Computed values

Within r2SCAN, the zirconium tantalum antimonide ZrTaSb in I4/mmm, no. 139 is found to have a formation energy per atom of -0.54 eV per atom. TiGaAl intermetallic in P6̄m2, no. 187 was studied in r2SCAN, where its formation energy per atom equals -0.36 eV per atom. Within r2SCAN, Pd₄Sr₂As₃Sb in P4̄m2, no. 115 is found to have a formation energy per atom of -0.82 eV per atom. Within r2SCAN, Sn₃Pt₂PdLa₂Ca in Amm2, no. 38 is found to have a formation energy per atom of -1.05 eV per atom. V₆Ge₂P in P6̄2m, no. 189 was studied in vdW-DF-cx (remark: doubtful: it includes the strain energy of another functional's geometry), where its formation energy per atom equals -0.50 eV per atom. Within PBEsol, the hafnium silver silicide HfAgSi in P6̄m2, no. 187 is found to have a formation energy per atom of -0.33 eV per atom. Within r2SCAN, AlPSSe₃ in P1, no. 1 is found to have a formation energy per atom of -0.53 eV per atom. Within r2SCAN, FeCo₂Al₄ intermetallic in I4/mmm, no. 139 is found to have a formation energy per atom of -0.33 eV per atom. D024 Ni₃Ti was studied in HSE06 (remark: doubtful: it includes the strain energy of another functional's geometry), where its formation energy per atom equals -0.43 eV per atom. As measured, Ni3Ti (P63/mmc) has a formation enthalpy of -140 kJ/mol (DO24). MoO3 in R3c was studied in r²SCAN+U, where its formation energy per atom equals -1.89 eV per atom. In experiments on MoO3 (molybdite, Pnma), the formation enthalpy is -745.2 kJ/mol (298.15 K). ordered Sc₃In₀.₂₅Al₀.₇₅ in P4/mmm, no. 123 was studied in r2SCAN, where its formation energy per atom equals -0.28 eV per atom. Within HSE06, InBe₂HgCuTe₅ in P2₁, no. 4 is found to have a formation energy per atom of -0.40 eV per atom. Within SevenNet-l3i5 (machine-learned potential), Ru3CoPtNi in P4mm is found to have a formation energy per atom of 0.13 eV per atom. Within r²SCAN+rVV10, Li2HgSnTe4 in I-42m is found to have a formation energy per atom of -0.55 eV per atom. Within r²SCAN+rVV10, the titanium tin sulfide TiSnS₃ in Pnma, no. 62 is found to have a formation energy per atom of -1.12 eV per atom. the cesium thallium bromide Cs₃TlBr₆ in P2₁/c, no. 14 was studied in r²SCAN+rVV10, where its formation energy per atom equals -1.48 eV per atom. Within r²SCAN+rVV10, the potassium chromium uranium selenide K₂Cr₂USe₆ in C2/m, no. 12 is found to have a formation energy per atom of -1.25 eV per atom. AgRb₂Cl₃F in Immm, no. 71 was studied in r²SCAN+rVV10, where its formation energy per atom equals -1.77 eV per atom. the tantalum tungsten nitride TaWN in P4/nmm, no. 129 was studied in HSE06, where its formation energy per atom equals -0.79 eV per atom. MgCo4As2 in P42/mnm was studied in r2SCAN, where its formation energy per atom equals -0.10 eV per atom. Within r²SCAN+U+rVV10, NiOBr in P4/nmm, no. 129 is found to have a formation energy per atom of -0.66 eV per atom. WMo3Te8 in R3m was studied in r²SCAN+rVV10, where its formation energy per atom equals -0.25 eV per atom. Within r2SCAN, La₂Cu₂Au₃ intermetallic in C2/m, no. 12 is found to have a formation energy per atom of -0.58 eV per atom. Within r²SCAN+rVV10, B2 BaSe is found to have a formation energy per atom of -2.24 eV per atom. Experimentally, BaSe (cubic, Fm-3m) has a formation enthalpy of -364 kJ/mol, or -1.89 eV/atom. Ga₅In₂P₆Sb in R3m, no. 160 was studied in PET-OMAD-S (machine-learned potential), where its formation energy per atom equals -0.27 eV per atom. Ni₄Al₃ intermetallic in I4/mmm, no. 139 was studied in PBEsol, where its formation energy per atom equals -0.42 eV per atom. Within r²SCAN+rVV10, the sodium gold zirconium selenide NaAu₃ZrSe₄ in P4̄3m, no. 215 is found to have a formation energy per atom of -0.64 eV per atom. trigonal ZrLi₂F₆ was studied in rev-vdW-DF2, where its formation energy per atom equals -3.55 eV per atom. Within r2SCAN, Sr₂Mg₅In₃ intermetallic in Ibam, no. 72 is found to have a formation energy per atom of -0.27 eV per atom. Within HSEsol, the barium iron fluoride BaFeF₄ in Cmc2₁, no. 36 is found to have a formation energy per atom of -3.32 eV per atom. the barium copper phosphide BaCuP in P6̄m2, no. 187 was studied in r2SCAN, where its formation energy per atom equals -0.89 eV per atom. Within r²SCAN+rVV10, Rb2P2S6 in Immm is found to have a formation energy per atom of -0.82 eV per atom.